| Crystal | Functional | Remark | Electronic contribution to the film's out-of-plane dielectric constant |
|---|---|---|---|
| Fm-3m BaF2(111)/Fm-3m CoSi2(111) junction | r2SCAN+rVV10 | this method missed its lab check | 2.30 |
| P4/nmm LaOCl(001)/Im-3m Ta(110) junction | r2SCAN+rVV10 | this method missed its lab check | 3.95 |
| I-42m Zr3GeO8(001) on P42/mnm MoO2(001) | r2SCAN+rVV10 | this method missed its lab check | 4.55 |
| Ia-3 La2O3(110)/Fm-3m Au(110) junction | r2SCAN+rVV10 | this method missed its lab check | 4.03 |
| Pbam PbZrO3(001) (distorted by relaxation)/Pm-3m FeCo(110) junction | r2SCAN+rVV10 | this method missed its lab check | 5.73 |